Computed values

Q: What does r²SCAN give for Na2Pt2P2SO7 in Cm, No. 8?
A: The unit cell volume is 443.7 Å³, the number of atoms in the cell is 28 and the volume per atom is 15.85 Å³.

Q: What does PBEsol give for CrOCl in Pmmn, No. 59?
A: The unit cell volume is 98.22 Å³ and the number of atoms in the cell is 6.

Task: estimate the r2SCAN+rVV10 result for Hf2Au2In intermetallic in P4_2/mnm, No. 136.
Answer: unit-cell volume 392.7 Å³ and number of atoms in the cell 20

Q: What does PET-OMat-S (machine-learned potential) give for Zr4Ge3Sn in P3m1?
A: The cell volume is 178.1 Å³ and the number of atoms in the cell is 8.

Q: What does r²SCAN give for V3Ni5Pt4 intermetallic in I-4m2, No. 119?
A: The cell volume V (24 atoms) is 304.1 Å³.

Q: What does PBEsol give for ZnSnBi2 intermetallic in Pmmn, No. 59?
A: The unit cell volume is 212.3 Å³, the number of atoms in the cell is 8 and the volume per atom is 26.54 Å³.

Task: estimate the r2SCAN+rVV10 result for TaRu2Ag intermetallic in I-4m2, No. 119.
Answer: unit cell volume (8 atoms) 120.3 Å³ and volume per atom 15.04 Å³

Task: estimate the r²SCAN result for InAlF6 (indium aluminum fluoride) in R-3, No. 148.
Answer: unit cell volume (hexagonal axes) 300.0 Å³ and number of formula units Z 3

Q: What does HSE06 give for AlB2-type NbB2?
A: The unit cell volume (3 atoms) is 27.32 Å³.

Task: estimate the r2SCAN+U result for Mg11Ni2Mn7Ge10O40 in R-3m, No. 166.
Answer: cell volume V (hexagonal axes, Z = 3) 2190 Å³ and volume per atom 10.43 Å³

Q: What does PBEsol give for Pb8S2Te5Se in P2/m, No. 10?
A: The cell volume V is 488.5 Å³ and the number of atoms in the cell is 16.

Q: What does r²SCAN give for RhSn2 intermetallic in Cmce, No. 64?
A: The unit-cell volume is 492.0 Å³ and the number of atoms in the cell is 24.